{"compound": "Cu1 Mg1 Ni1 Sn1", "space_group": "F-43m", "method": "r²SCAN", "elastic modulus c11 [GPa]": 137, "elastic modulus c12 [GPa]": 99.0, "elastic modulus c44 [GPa]": 77.8}